Q: What does MACE-MPA-0 (machine-learned potential) give for thallium iodide [No. 225]?
A: The conventional cell volume (8 atoms) is 364.2 Å³.

Task: estimate the MS0 result for AgRhSe2 [R-3m].
Answer: conventional cell volume (hexagonal axes, Z = 3) 232.1 Å³

Q: What does r²SCAN+rVV10 give for CdI2-type germanium disulfide?
A: The conventional cell volume is 59.16 Å³, the number of formula units Z is 1 and the volume per atom is 19.72 Å³.

Task: estimate the PBE result for B5As2Sb3 [No. 160].
Answer: conventional cell volume (hexagonal axes) 499.6 Å³ and number of formula units Z 3